First-principles data

| crystal | space group | functional | remark | result |
|---|---|---|---|---|
| La2Rh3Cd | R-3m | vdW-DF3-opt1 | - | unit-cell volume (hexagonal axes, Z = 3) 355.8 Å³ |
| Eu3Si2Se6 | C2/m | r2SCAN+rVV10 | - | unit-cell volume (Z = 2) 649.7 Å³; volume per atom 29.53 Å³ |
| LaCu2Zn2B | P4/mmm | DFT-r2SCAN | - | unit-cell volume (Z = 1) 94.68 Å³; volume per atom 15.78 Å³ |
| MoW5Ru2C2N2 | C2 | PET-OMat-S (machine-learned potential) | - | unit-cell volume (24 atoms) 297.6 Å³ |
| HgSb2 | P-3m1 | r2SCAN+rVV10 | - | unit-cell volume (Z = 1) 85.65 Å³ |
| NaLiTiMoO6 | R3 | PET-MAD-S 1.6+D3(BJ) (machine-learned potential) | - | unit-cell volume (hexagonal axes, Z = 3) 321.0 Å³ |
| LaYGaAl | Amm2 | DFT (LDA) | - | unit-cell volume (Z = 2) 199.9 Å³ |
| Co2Cu | P4/mmm | SevenNet-l3i5 (machine-learned potential) | - | unit-cell volume (3 atoms) 41.92 Å³ |
| Rb2PdH4 | P42/mnm | MACE-MPA-0 (machine-learned potential) | - | unit-cell volume 298.2 Å³; number of atoms in the cell 14 |
| Cr5S8 | C2/m | DFT-r2SCAN | - | unit-cell volume 451.4 Å³; number of atoms in the cell 26 |
| antifluorite Li2O | - | PET-OMat-S (machine-learned potential) | - | unit-cell volume (Z = 4) 99.02 Å³ |
| Fe5CoP2 | P1 | DFT-r2SCAN | - | unit-cell volume 179.8 Å³; number of atoms in the cell 16 |
| CoPSe | P213 | PET-OMat-S+D3(BJ) (machine-learned potential) | - | unit-cell volume (12 atoms) 168.8 Å³ |
| In8Bi4SeS3 | C222 | DFT-PBEsol | - | unit-cell volume 840.4 Å³; number of formula units Z 2 |
| NbN | I41md | rSCAN | - | unit-cell volume (Z = 4) 88.40 Å³ |
| FeCoPtMn5 | Pmm2 | DFT-PBEsol | doubtful | unit-cell volume (8 atoms) 90.27 Å³; volume per atom 11.28 Å³ |
| Zr2PtCu | P4/mmm | PET-OMat-S (machine-learned potential) | - | unit-cell volume (Z = 1) 72.41 Å³ |
| Ag3Pt | Pm-3m | PET-MAD-S 1.6 (machine-learned potential) | - | unit-cell volume (Z = 1) 66.81 Å³ |
| ZnSnO3 | Pnc2 | DFT-r2SCAN | - | unit-cell volume (20 atoms) 220.5 Å³; volume per atom 11.02 Å³ |
| TiMoMgC | P63mc | DFT-r2SCAN | - | unit-cell volume (8 atoms) 117.8 Å³; volume per atom 14.73 Å³ |
| Hg2STe | P3m1 | Stillinger-Weber (force field) | - | unit-cell volume 348.2 Å³; number of formula units Z 3 |
| γ-AgI | - | PET-OMAD-S+D3(BJ) (machine-learned potential) | - | unit-cell volume 258.1 Å³; number of formula units Z 4 |
| LaGaSe2 | Cmcm | DFT-PBEsol | - | unit-cell volume 427.9 Å³; number of atoms in the cell 16 |
| Y3Sc2Al2N7 | I4/mmm | DFT-r2SCAN | - | unit-cell volume (Z = 2) 344.2 Å³; volume per atom 12.29 Å³ |